Simulation summary

- InNaRb2Cl4 (P2/m): DFT-r2SCAN lowest zone-center optical phonon frequency (negative if imaginary) 26.91 1/cm, mean high-frequency relative permittivity 2.807, orientationally averaged refractive index in the long-wavelength limit 1.675
- Mo3S2SeTe3 (Cm): rVV10 lowest zone-center optical phonon frequency (negative if imaginary) 77.06 1/cm
- GaAl3N4 (P-43m), at 20 GPa: DFT-r2SCAN lowest zone-center optical phonon frequency (negative if imaginary) 264.1 1/cm, directionally averaged lattice thermal conductivity κL at room temperature 187.7 W/(m K), mean phonon thermal conductivity κph at room temperature, excluding phonon-isotope scattering 201.9 W/(m K)
- BiMgNa (R-3m): DFT-PBEsol lowest zone-center optical phonon frequency (negative if imaginary) 38.17 1/cm, directionally averaged lattice thermal conductivity κL at room temperature 3.112 W/(m K), lattice thermal conductivity perpendicular to the c axis at room temperature 3.491 W/(m K), lattice thermal conductivity in the c direction at room temperature 2.355 W/(m K), mean phonon thermal conductivity κph at room temperature, excluding phonon-isotope scattering 3.123 W/(m K)
- Cd2KCsAs2 (P4mm): DFT-r2SCAN lowest zone-center optical phonon frequency (negative if imaginary) 55.82 1/cm, directionally averaged lattice thermal conductivity κL at room temperature 1.519 W/(m K), lattice thermal conductivity perpendicular to the c axis at room temperature 1.996 W/(m K), lattice thermal conductivity in the c direction at room temperature 0.564 W/(m K), mean phonon thermal conductivity κph at room temperature, excluding phonon-isotope scattering 1.522 W/(m K)
- YGe2NbO8 (I-4m2): DFT-PBEsol lowest zone-center optical phonon frequency (negative if imaginary) 75.07 1/cm, mean high-frequency relative permittivity 4.836, directionally averaged lattice thermal conductivity κL at room temperature 8.744 W/(m K), lattice thermal conductivity perpendicular to the c axis at room temperature 8.231 W/(m K), lattice thermal conductivity in the c direction at room temperature 9.770 W/(m K), mean phonon thermal conductivity κph at room temperature, excluding phonon-isotope scattering 8.786 W/(m K)
- Ga2In2Ba (I4/mmm), under biaxial strain of +3.6% in the (110) plane, other dimensions fixed: PET-MAD-S 1.6 (machine-learned potential) lowest zone-center optical phonon frequency (negative if imaginary) 57.65 1/cm
- Ir2Al3 (I4/mmm): PET-MAD-S 1.6 (machine-learned potential) lowest zone-center optical phonon frequency (negative if imaginary) 103.5 1/cm
- AlCuSTe (Cc), (001) in-plane biaxial strain of +3%: DFT-PBEsol lowest zone-center optical phonon frequency (negative if imaginary) 67.51 1/cm
- Cd2Mg3Se5 (I-4m2), in the unit cell of Mg3Hg2Se5: DFT-HSE06 lowest zone-center optical phonon frequency (negative if imaginary) 41.69 1/cm
- Zn3PtSn8 (Pm-3m): DFT-r2SCAN lowest zone-center optical phonon frequency (negative if imaginary) 55.33 1/cm
- GaNiO3 (P63/mmc), under biaxial strain of +1% in the (11-20) plane, other dimensions fixed: DFT-PBEsol lowest zone-center optical phonon frequency (negative if imaginary) 86.44 1/cm
- InLa2Ge (P4/mmm): DFT-PBEsol lowest zone-center optical phonon frequency (negative if imaginary) 66.39 1/cm
- monoclinic arsenic telluride, -4.5% strain along [001], no Poisson relaxation: r2SCAN+D3(BJ) lowest zone-center optical phonon frequency (negative if imaginary) 45.15 1/cm
- Hf4CuZn (P4/mcc): PET-OMat-S (machine-learned potential) lowest zone-center optical phonon frequency (negative if imaginary) 60.02 1/cm
- NaAgF2 (P21/m), +1% uniaxial strain along [100]: r2SCAN+D3(BJ) lowest zone-center optical phonon frequency (negative if imaginary) 66.47 1/cm, mean high-frequency relative permittivity 2.878, orientationally averaged refractive index in the long-wavelength limit 1.696